Compound & Symmetry & Functional & Lowest optical-branch frequency at the BZ center (negative for an imaginary mode) [1/cm] \\
\hline
Sc4CSn2 & I4/mmm & GGA-PBEsol & 94.70 \\